First-principles data

1. Cr4Se3S3 (R3, No. 146), at 300 K: r2SCAN phonon frequency below which 50% of the heat is carried 62 1/cm, phonon frequency below which 90% of the heat is carried 122 1/cm
2. BaSr5Te6 (C2/m), at 300 K: r2SCAN+rVV10 phonon frequency below which 50% of the heat is carried 51 1/cm, phonon frequency below which 90% of the heat is carried 87 1/cm
3. MnCrSnO6 (P42nm), at 300 K: r2SCAN+U phonon frequency below which 50% of the heat is carried 89 1/cm, phonon frequency below which 90% of the heat is carried 244 1/cm
4. Cu3O2F2 (P21/c), at 300 K: r2SCAN phonon frequency below which 50% of the heat is carried 49 1/cm, phonon frequency below which 90% of the heat is carried 145 1/cm
5. GaCo2V2Sb (I-42d, No. 122), at 300 K: r2SCAN phonon frequency below which 50% of the heat is carried 73 1/cm, phonon frequency below which 90% of the heat is carried 158 1/cm
6. Mn2MoP12 (C2/c, No. 15), at 300 K: r2SCAN phonon frequency below which 50% of the heat is carried 114 1/cm, phonon frequency below which 90% of the heat is carried 207 1/cm
7. CoZnON (P4/nmm, No. 129), at 300 K: r2SCAN phonon frequency below which 50% of the heat is carried 63 1/cm, phonon frequency below which 90% of the heat is carried 203 1/cm
8. BaPb2BrF5 (P4/nmm), at 300 K: r2SCAN phonon frequency below which 50% of the heat is carried 36 1/cm, phonon frequency below which 90% of the heat is carried 155 1/cm
9. Ti2ZnMgO6 (R3, No. 146), at 300 K: r2SCAN phonon frequency below which 50% of the heat is carried 69 1/cm, phonon frequency below which 90% of the heat is carried 208 1/cm
10. AlScMnS4 (Imma, No. 74), at 300 K: r2SCAN phonon frequency below which 50% of the heat is carried 49 1/cm, phonon frequency below which 90% of the heat is carried 152 1/cm
11. SnSr2S3F2 (Pnma, No. 62), at 600 K: r2SCAN phonon frequency below which 50% of the heat is carried 44 1/cm, phonon frequency below which 90% of the heat is carried 141 1/cm
12. NiZnSrF6 (P-31c, No. 163), at 300 K: r2SCAN+U phonon frequency below which 50% of the heat is carried 52 1/cm, phonon frequency below which 90% of the heat is carried 127 1/cm
13. V3TlO8 (P2_1/m, No. 11), at 300 K: r2SCAN phonon frequency below which 50% of the heat is carried 115 1/cm, phonon frequency below which 90% of the heat is carried 478 1/cm
14. inverse spinel NFO (Imma, No. 74), at 300 K: r2SCAN+U phonon frequency below which 50% of the heat is carried 71 1/cm, phonon frequency below which 90% of the heat is carried 177 1/cm
15. Mg5SrSb4 (P-3m1, No. 164), at 300 K: r2SCAN+rVV10 phonon frequency below which 50% of the heat is carried 51 1/cm, phonon frequency below which 90% of the heat is carried 103 1/cm
16. FeMg2BiO6 (R3, No. 146), at 600 K: r2SCAN+U phonon frequency below which 50% of the heat is carried 63 1/cm, phonon frequency below which 90% of the heat is carried 114 1/cm